With r2SCAN+rVV10, we obtain for amorphous ZnSnGaOx (Zn:Sn:Ga = 55:30:15) (remark: a learned potential made the glass) a density of 5.930 g/cm³, a Young's modulus of 107.299 GPa, a mean coordination of the cations of 4.808, a mean bond length of 2.011 Å and a formation energy of -1.703 eV/atom. Calculations on Cu7Pd6 (P6_3/mmc) with DFT (r2SCAN) yield a density of 10.58 g/cm³, an energy above competing phases of 29 meV/atom, a cohesive energy of 4.08 eV/atom and a states at Fermi level of 0.33 per eV per atom. With DFT (r2SCAN), we obtain for Al3Ga12InN16 (I-43m) a density of 5.71 g/cm³, an energy above competing phases of 24 meV/atom and a cohesive energy of 4.65 eV/atom. Calculations on NiSO3·5H2O (P1) with r2SCAN+rVV10 yield a density of 2.41 g/cm³, an energy above competing phases of 49 meV/atom and a cohesive energy of 3.82 eV/atom. With r2SCAN+rVV10, we obtain for CsHf2Te3Se (P21/m) a density of 6.35 g/cm³, an energy above competing phases of -12 meV/atom, a cohesive energy of 4.70 eV/atom and a states at Fermi level of 0.35 per eV per atom. With r2SCAN+rVV10, we obtain for amorphous SiMgTiBOx (Si:Mg:Ti:B = 60:21:12:7) (remark: a learned potential made the glass) a density of 2.608 g/cm³, a Young's modulus of 77.204 GPa, a mean coordination of the cations of 4.218, a mean bond length of 1.746 Å and a formation energy of -2.970 eV/atom. Calculations on ordered Sn0.5Si0.5O2 (I-4) (at 10 GPa) with DFT (r2SCAN) yield a density of 4.823 g/cm³, a mean distance to the nearest neighbour of 1.676 Å, a shortest distance from Sn to its first shell of neighbours of 1.937 Å, a longest distance from Sn to its first shell of neighbours of 1.937 Å and a change in volume of -32.34 %. Calculations on IrSe2 (Pa-3) with r2SCAN+rVV10 yield a density of 10.60 g/cm³, a cohesive energy of 4.63 eV/atom and a states at Fermi level of 0.928 per eV per atom.